DFT results

Compound	Space group	Case	Functional	Remark	Heat of formation [eV atom⁻¹]
MoWRhCo	Pmmm	1/1 SL	WC	doubtful: it includes the strain energy of another functional's geometry	-0.08
Sn2CGe	Fmm2	-	HSE06 hybrid DFT	doubtful: it includes the strain energy of another functional's geometry	0.61
Li3CuO2	Ibam	-	r2SCAN meta-GGA	-	-1.62
Zr2AsN	P4/mmm	-	DFT (PBEsol)	-	-0.97